| formula | space group | case | method | remark | result |
|---|---|---|---|---|---|
| trigonal Ir2 Pb3 | P3̄m1 | - | HSE | doubtful: it relaxed to a cell whose proportions differ from the given one's by over 8% | calculated E_g 0.00 eV |
| W2C | P-31m | (11-20) surface, 7.8 Å film | BEEF-vdW | doubtful: it includes the strain energy of another functional's geometry | specific surface energy 3.39 J/m² |
| rhombohedral C2 Co1 Na2 O6 | R3̄ | - | r²SCAN+rVV10 | - | G-modulus 39 GPa; elastic modulus 102 GPa |
| cubic Al4 Ge1 S4 | Pa3̄ | - | HSE | - | calculated direct gap E_g^dir 3.62 eV; calculated SOC-corrected band gap 3.52 eV |